formula; space group; case; functional; unrelaxed defect formation energy [eV]
Zr4Ni2N; Fd-3m, cubic; neutral zirconium vacancy defect, Wyckoff position 48f (0.44, 0.12, 0.12), in the Zr-rich limit; r²SCAN; 4.22